We ran r2SCAN+rVV10 with HSE06 band edges on Pd₂Si(101̄0)/CaCN₂(112̄0) (remark: this method failed a lab check: a barrier's change between two metals on one substrate) and found that its n-type barrier height is 2.38 eV and its p-type barrier height is 2.47 eV.